Calculated properties

PET-OMat-S (machine-learned potential) predicts that a neutral Ag interstitial in Sc2FeAg (space group P4/mmm) (32-atom cell, from the pure elements) has a ΔE_f of 2.2 eV.

DFT (r2SCAN) predicts that the neutral point defect V_Ni in triclinic zirconium nickel hydride (Zr4Ni2H9) (space group #2) (Wyckoff position 2i (0.15, 0.85, 0.65), Ni-rich limit) has a ΔE_f of 1.5 eV.

AM05 predicts that the neutral point defect Sb_Sn in orthorhombic MnSn2SbO8 (space group #65) (24-atom supercell, referenced to the pure elements) (remark: doubtful: it includes the strain energy of another functional's geometry) has a ΔE_f of 1.0 eV.

hybrid DFT (HSE06) gives the neutral point defect Ni_Hf in tetragonal ordered Hf0.5Ti0.5NiGe2 (space group #99) (32-atom supercell, referenced to the pure elements) (remark: doubtful: it includes the strain energy of another functional's geometry) a ΔE_f of 2.6 eV.

PET-MAD-S 1.6 (machine-learned potential) predicts that the neutral point defect V_Rb in orthorhombic rubidium gold zinc sulfide (RbAuZnS2) (space group #67) (30-atom supercell, referenced to the pure elements) has a ΔE_f of 2.7 eV.

TPSS predicts that the neutral point defect S_Se (site 1 of 4) in trigonal Hf2TiS2Se4 (space group #156) (36-atom supercell, referenced to the pure elements) (remark: doubtful: it includes the strain energy of another functional's geometry) has a ΔE_f of -0.2 eV.

DFT (PBEsol) predicts that the neutral point defect V_Cs in cubic cesium molybdenum bromide (Cs2MoBr6) (space group #225) (36-atom supercell, referenced to the pure elements) has a ΔE_f of 3.8 eV.

DFT (r2SCAN) predicts that the neutral point defect V_Pd (11-fold site) in tetragonal palladium gold arsenide (Pd5AuAs) (space group #123) (28-atom supercell, referenced to the pure elements) has a ΔE_f of 1.1 eV.

DFT (LDA) predicts that the neutral point defect V_Cs (4-fold site) in rhombohedral cesium zinc arsenide (Cs4ZnAs2) (space group #166) (28-atom supercell, referenced to the pure elements) (remark: doubtful: it includes the strain energy of another functional's geometry) has a ΔE_f of 1.7 eV.

hybrid DFT (HSE06) gives the neutral point defect Pt_Pd (site 3 of 4) in tetragonal Nb-Pt-Pd compound Nb2PtPd9 (space group #123) (24-atom supercell, referenced to the pure elements) (remark: doubtful: it includes the strain energy of another functional's geometry) a ΔE_f of -0.4 eV.

DFT (PBEsol) gives a neutral N vacancy (site 4 of 7) in Hf2Zr4TiN7 (space group Cm) (42-atom cell, from the pure elements) a ΔE_f of 3.0 eV.

DFT (r2SCAN) gives the neutral point defect Cu_Au (next to 3 Bi, 2 Cu and 3 Sn) in trigonal Au-Cu-Sn-Bi compound Au2Cu2Sn3Bi (space group #156) (32-atom supercell, referenced to the pure elements) a ΔE_f of 0.4 eV.

DFT (r2SCAN) predicts that the neutral point defect V_In in tetragonal magnesium scandium indium nitride (MgSc2InN) (space group #123) (30-atom supercell, referenced to the pure elements) has a ΔE_f of 3.5 eV.

r2SCAN+U gives the neutral point defect V_Mn in double perovskite Ba2MnWO6 (space group #225) (Mn-rich chemical potentials) a ΔE_f of 4.0 eV.

r2SCAN+U gives a neutral O vacancy in farringtonite-type Co3(PO4)2 (space group P21/c) (site 4e at 0.28 0.64 0.45, O-rich) a ΔE_f of 4.9 eV.

r2SCAN+rVV10 predicts that a neutral Se vacancy in AlGeSe (space group P-3m1) (Se-rich) has a ΔE_f of 4.0 eV.